Simulation summary

Compound; Symmetry; Functional; Remark; In2O3–Y2O3 mixing energy (R-3c endmembers as reference) [meV atom⁻¹]
rhombohedral In3YO6; R3; DFT-LDA; doubtful: it includes the strain energy of another functional's geometry; 15.37